{"formula": "P4/nmm PrSF(001) on Fd-3m Si(110), fit 4", "xc": "r²SCAN+rVV10", "work of separation [J/m²]": 1.01, "shortest distance across [Å]": 2.28, "interface dipole [eV]": -0.268}
{"formula": "Sn3RuCa2", "sg": "P63/mmc", "xc": "DFT (r2SCAN)", "absorption of a small sphere in water (400 to 700 nm) [μm²/μm³]": 12, "absorption of a small sphere in water (700 to 1350 nm) [μm²/μm³]": 2.3}
{"formula": "Ga2AgNaS4", "sg": "I-42m", "xc": "DFT (r2SCAN)", "lowest optical phonon at the zone centre (negative if imaginary) [cm⁻¹]": 52.06, "mean electronic relative permittivity": 5.135, "long-wavelength refractive index (mean over directions)": 2.266}
{"formula": "Zr4C3Cl2", "sg": "P-3m1", "xc": "DFT (r2SCAN)", "ratio of the second-greatest to the greatest of the three principal plasma energies": 1, "share of sunlight that a flat surface absorbs [%]": 57, "transmittance of daylight through a film 200 nm thick [%]": 1, "plasmonic quality −ε1/ε2 at 555 nm": 0.00, "reflectance at 555 nm [%]": 28, "contrast of the reflectance between polarisations at 555 nm [points]": 24}